Simulation summary

| Formula | Space group | Theory | Remark | Result | observed |
|---|---|---|---|---|---|
| Ruddlesden-Popper Ba2ZrO4 | I4/mmm | r²SCAN | without LO-TO splitting | maximum zone-center phonon frequency (no LO-TO splitting) 533 1/cm | - |
| monoclinic Li$_4$NiCr$_3$O$_8$ | C2/m | r²SCAN | the magnetic order is undecided | site magnetic moment (max.) 2.36 μ_B; saturation magnetisation μ_0M_s 0.34 T; absolute DOS spin polarization at E$_F$ 100 %; energy by which FM order is favored over the best competing order -30 meV per magnetic atom | - |
| cubic ZrCu$_4$Ag | F$\bar{4}$3m | PBEsol with the coupling to phonons | - | Sommerfeld coefficient 14.33 mJ/(mol K²) | - |
| B2 TiRh | Pm$\bar{3}$m | r²SCAN | - | D$_{calc}$ 8.48 g/cm3; energy relative to competing phases 46 meV atom⁻¹; cohesive energy E$_c$ 5.83 eV atom⁻¹; electronic density of states at the Fermi level N(E$_F$) 1.38 per eV per atom | TiRh (phase not stated): density = 8.31 g/cm³ |